DFT results

Q: What does SevenNet-0 (machine-learned potential) give for Co₈Ta (I4/mmm)?
A: The volume of the conventional unit cell (18 atoms) is 205.8 Å³.

Q: What does DFT-LDA give for CdHgSe₂ (P4̄m2)?
A: The volume of the conventional unit cell is 111.0 Å³ and the number of formula units Z is 1.

Task: estimate the r²SCAN+rVV10 result for RbTe₃ (C2/m).
Answer: cell volume 630.6 Å³ and number of formula units Z 4

Q: What does GGA-PBEsol give for C₂SiSn (P3m1)?
A: The unit-cell volume (12 atoms) is 166.3 Å³.

Task: estimate the r²SCAN+rVV10 result for Sn4Ge4SeS7 (P1).
Answer: unit cell volume (16 atoms) 371.0 Å³

Task: estimate the SevenNet-0 (machine-learned potential) result for Co₂PdPt (C2/m).
Answer: unit cell volume 108.0 Å³, number of atoms in the cell 8 and volume per atom 13.50 Å³

Q: What does BLYP give for Ca₂Si₃ (Immm)?
A: The unit cell volume (10 atoms) is 222.9 Å³.

Q: What does r2SCAN meta-GGA give for InRh₆Y₁₂ (Im3̄)?
A: The unit cell volume (38 atoms) is 969.4 Å³.

Task: estimate the GGA-PBEsol result for Ca₂Co₂O₅ (Pbam).
Answer: unit cell volume (18 atoms) 194.0 Å³ and volume per atom 10.78 Å³

Task: estimate the r2SCAN meta-GGA result for F₆FrIr (C2/m).
Answer: conventional cell volume 312.6 Å³ and number of atoms in the cell 16

Q: What does GGA-PBEsol give for C₃TaW₂ (P6̄m2)?
A: The unit cell volume (Z = 1) is 63.58 Å³ and the volume per atom is 10.60 Å³.

Task: estimate the rev-vdW-DF2 result for Te3SeO8 (Pm).
Answer: cell volume 178.3 Å³ and number of formula units Z 1

Q: What does r2SCAN meta-GGA give for LiMgO₄V (Imma)?
A: The volume of the conventional unit cell is 279.4 Å³, the number of formula units Z is 4 and the volume per atom is 9.980 Å³.

Q: What does r2SCAN meta-GGA give for CoFeSiTi (F4̄3m)?
A: The cell volume V (16 atoms) is 185.4 Å³.

Q: What does rev-vdW-DF2 give for GeSb₂Se₄ (R3m)?
A: The volume of the conventional unit cell (hexagonal axes, 21 atoms) is 547.0 Å³.

Q: What does GGA-PBEsol give for GeO₄Sn (Cmmm)?
A: The volume of the conventional unit cell (12 atoms) is 129.5 Å³.